Computed values

epsilon-Bi2O3 by r2SCAN meta-GGA -> average on-site force constant of Bi 244 N/m, average on-site force constant of O 161 N/m
CdI2-type SnSe2 by r2SCAN+rVV10 -> average on-site force constant of Sn 145 N/m, average on-site force constant of Se 105 N/m
AlFeY2O6 (P2_1/c, No. 14) by r2SCAN+U -> average on-site force constant of Y 229 N/m, average on-site force constant of Fe 269 N/m, average on-site force constant of Al 296 N/m, average on-site force constant of O 202 N/m
TaZr3C4 (Cmmm, No. 65) by r2SCAN meta-GGA -> average on-site force constant of Zr 282 N/m, average on-site force constant of Ta 230 N/m, average on-site force constant of C 218 N/m
Ni4MgO8 (R-3m, No. 166) by r2SCAN+U -> average on-site force constant of Mg 158 N/m, average on-site force constant of Ni 506 N/m, average on-site force constant of O 258 N/m
C6H6N9Na3O3 (P-62c, No. 190) by r2SCAN+rVV10 -> average on-site force constant of Na 55 N/m, average on-site force constant of C 880 N/m, average on-site force constant of O 534 N/m, average on-site force constant of N 609 N/m, average on-site force constant of H 260 N/m
CsCl-type ZnY by r2SCAN meta-GGA -> average on-site force constant of Y 82 N/m, average on-site force constant of Zn 48 N/m
TiNiSi-type LaPtSn (Pnma) by r2SCAN meta-GGA -> average on-site force constant of La 85 N/m, average on-site force constant of Pt 78 N/m, average on-site force constant of Sn 124 N/m